| Crystal | Symmetry | Method | Misfit strain for the best symmetry-preserving match to diamond(001) [%] | Minimal coincident interface area with diamond(001) within 2% mismatch [Å²] | Misfit strain for the best simple symmetry-preserving match to diamond(001) [%] | Epitaxial strain on diamond(001) (best simple lattice match) [%] |
|---|---|---|---|---|---|---|
| AlTa3N4 | Pm-3m | DFT-r2SCAN | 15.6 | 133 | 15.6 | 15.6 |